First-principles data

Formula  Symmetry  Theory  Result
monoclinic (H3O)2HfF6  C2/c  r2SCAN+rVV10  hole eff. mass (13° from bc-plane normal) 8.1 m_e; effective hole mass along a direction tilted 13° from the c axis 47 m_e; hole effective mass along b 47 m_e
C12H6O2Br4  C2  r2SCAN+rVV10  hole eff. mass (a direction) 0.96 m_e; hole effective mass along b 2.3 m_e; hole effective mass perpendicular to the ab plane 13 m_e
triclinic C34H30N4O2  P-1  r2SCAN+rVV10  m*_h (11° off [1−1−1]) 3.1 m_e; m*_h (14° off [11−1]) 5.5 m_e; m*_h (25° off [101]) 16 m_e
orthorhombic SrMnB2O5  Pbca  r2SCAN+U  hole eff. mass (a direction) 2.9 m_e; hole effective mass along b 22 m_e
PbPrO2Cl  P21/m  DFT (r2SCAN)  hole effective mass m_h* at 4° from [100] 1.2 m_e; hole effective mass along b 3.0 m_e; hole mass 4° off the ab-plane normal 5.4 m_e
orthorhombic AmCm3V4O16  C222  DFT (r2SCAN)  hole eff. mass (a direction) 14 m_e; hole effective mass along b 44 m_e
monoclinic Tl3Sc2PuSe6  C2/m  r2SCAN+rVV10  hole mass 5° off the ab-plane normal 7.1 m_e; hole effective mass along b 14 m_e; hole effective mass m_h* at 5° from [100] 24 m_e
orthorhombic K2ZrO3  Pnma  DFT (r2SCAN)  hole eff. mass (a direction) 1.6 m_e; hole effective mass along [001] 2.7 m_e; hole effective mass along b 46 m_e
tetragonal La2HgO2S2  P42/nmc  DFT (r2SCAN)  hole eff. mass (ab plane) 0.82 m_e; hole effective mass along [001] 1.8 m_e
orthorhombic InBr2  Pnna  r2SCAN+rVV10  hole effective mass along [001] 0.71 m_e; hole eff. mass (a direction) 2.1 m_e; hole effective mass along b 13 m_e
orthorhombic YCuSnTeSe2  Cmcm  r2SCAN+rVV10  hole eff. mass (a direction) 0.22 m_e; hole effective mass along [001] 0.91 m_e; hole effective mass along b 1.4 m_e
orthorhombic CsFeCl4  Pnma  r2SCAN+U+rVV10  hole effective mass along b 0.76 m_e; hole eff. mass (a direction) 12 m_e
Ba3P4O13  P-1  DFT (r2SCAN)  effective hole mass along a direction tilted 10° from the c axis 7.1 m_e; hole effective mass m_h* at 9° from [100] 32 m_e
monoclinic Rb2TiI4F2  C2/m  r2SCAN+rVV10  hole effective mass along b 0.58 m_e; m*_h (22° off [101]) 1.2 m_e
trigonal KZnCrF6  P-31c  r2SCAN+U  hole eff. mass (ab plane) 41 m_e
monoclinic TeS2  C2  r2SCAN+rVV10  hole mass 10° off the ab-plane normal 0.28 m_e; hole effective mass along b 0.52 m_e; hole effective mass m_h* at 10° from [100] 1.2 m_e
monoclinic C10H10N8  P21/c  r2SCAN+rVV10  hole effective mass along b 1.3 m_e; hole effective mass m_h* at 2° from [100] 15 m_e
tetragonal ordered Cs0.5K0.5MgAs  P4mm  r2SCAN+rVV10  hole eff. mass (ab plane) 0.57 m_e; hole effective mass along [001] 3.9 m_e
orthorhombic C8H4N4O2Pb  C2221  r2SCAN+rVV10  hole effective mass along [001] 0.99 m_e; hole eff. mass (a direction) 13 m_e; hole effective mass along b 43 m_e
MnGeTeO6  P-31c  r2SCAN+U  hole eff. mass (ab plane) 15 m_e; hole effective mass along [001] 37 m_e
Tl2RhF5  C2/c  DFT (r2SCAN)  hole mass 13° off the ab-plane normal 2.0 m_e; hole effective mass m_h* at 13° from [100] 3.4 m_e; hole effective mass along b 7.1 m_e
monoclinic NaOsBr6  C2/c  r2SCAN+rVV10  hole effective mass m_h* at 4° from [100] 1.7 m_e; hole effective mass along b 2.4 m_e; hole mass 4° off the ab-plane normal 8.7 m_e
Na3Fe2S4  Pnma  DFT (r2SCAN)  hole effective mass along b 3.9 m_e; hole eff. mass (a direction) 18 m_e; hole effective mass along [001] 36 m_e
Sr3Pt2O6  C2/c  DFT (r2SCAN)  effective hole mass m_h parallel to [10−1] 1.7 m_e; hole effective mass along b 5.1 m_e; m*_h (19° off [101]) 10 m_e